DFT results

Ta-W-Mo compound TaW$_5$Mo$_3$ (space group #2) by r²SCAN -> states at Fermi level with spin-orbit coupling 0.37 per eV per atom
platinum tin germanide Pt$_5$SnGe (space group #123) by r²SCAN -> states at Fermi level with spin-orbit coupling 0.13 per eV per atom